Crystal	Space group	Method	Volume [Å³/atom]
orthorhombic Rh$_2$BeO$_4$	Pnma	r2SCANh	9.6